Simulation summary

the calculation of canting by spin-orbit coupling (symmetry alone) predicts that hexagonal cesium manganese fluoride has an angle of spin canting of 0.00 degrees, a weak moment m_WFM per magnetic atom of 0.000 μ_B and a spontaneous weak-ferromagnetic magnetisation μ_0M of 0 mT.